Simulation summary

Formula	Space group	Theory	max. thickness-shear k² [%]	Highest transverse thin-film piezoelectric coefficient e31,f [C/m²]	(e31,f²/ε)_max [GPa]
Pt4Sb4Ti3	I-42m, tetragonal	r2SCAN	0.8	0.33	0.56
CaCrLaO6Sn	Pc, monoclinic	r²SCAN+U and HSE06	0.1	0.20	0.26
ordered Mg0.75Cd0.25S	P-43m, cubic	r2SCAN	4.7	0.31	1.6